Computed values

NiCu11Ge3Sb (P21/m), (001)-oriented surface; r2SCAN meta-GGA (remark: on the NiCuGeSb side of (001), next to Ni); r2SCAN E_act for H2_ads dissociation: 0.24 eV; r²SCAN transition state energy for dissociative chemisorption of H2: -0.05 eV